Compound; Space group; Functional; Remark; Result
SnHfO4; Cc; PBEsol; -; unit cell volume (24 atoms) 701.3 Å³
KLiICl; P3m1, No. 156; r2SCAN+rVV10; -; "unit cell volume 130.7 Å³; number of atoms in the cell 4"
ZrGeSi2; Cmcm; r2SCAN; -; "unit cell volume 1458 Å³; number of formula units Z 20; volume per atom 18.22 Å³"
MgAlGaGeN4; Ima2; PET-OMAD-S (machine-learned potential); -; "unit cell volume 365.9 Å³; number of formula units Z 4"
GeZr₃O₈; Pmm2, No. 25; LDA; -; "unit cell volume 128.0 Å³; number of atoms in the cell 12"
CdSrNF; R3m, No. 160; SevenNet-0 (machine-learned potential); doubtful: it relaxed to a cell whose proportions differ from the given one's by over 8%; "unit cell volume (hexagonal axes, 12 atoms) 232.4 Å³; volume per atom 19.37 Å³"
Al₂InN₃; Cmc2₁, No. 36; r2SCAN; -; "unit cell volume 284.7 Å³; number of atoms in the cell 24; volume per atom 11.86 Å³"
CaLa₂IrO₆; P2/c, No. 13; r2SCAN; -; "unit cell volume 307.4 Å³; number of atoms in the cell 20"
vacancy-ordered double perovskite K₂PdCl₆; Fm3̄m, No. 225; r2SCAN+rVV10; -; "unit cell volume 891.0 Å³; number of atoms in the cell 36; volume per atom 24.75 Å³"
BaSb; P6̄m2, No. 187; PET-MAD-S 1.6 (machine-learned potential); -; "unit cell volume 170.4 Å³; number of atoms in the cell 4"
Y₃NiIn₃Sn₂; P6̄2m, No. 189; PBEsol; -; unit cell volume (9 atoms) 207.3 Å³
TaNb₂Se₃; R32, No. 155; rVV10; -; "unit cell volume (hexagonal axes) 336.7 Å³; number of formula units Z 3"